With DFT-r2SCAN, we obtain for the (101̄0) surface of U₅Ge₄ [P6₃/mcm, no. 193] a r2SCAN molecular adsorption energy of CH₄ of -0.18 eV.

With DFT-r2SCAN, we obtain for the (0001) surface of Tb₂Ag₂Zn₁₅ [R3̄m, no. 166] a r2SCAN molecular adsorption energy of CH₄ of -0.24 eV.

With DFT-r2SCAN, we obtain for the (010) surface of Y₃Pd [Pnma, no. 62] a r2SCAN molecular adsorption energy of CH₄ of -0.16 eV.

With DFT-r2SCAN, we obtain for the (100) surface of Sr₃Ta₅O₁₅ [P4/mbm, no. 127] a r2SCAN molecular adsorption energy of CH₄ of -0.17 eV.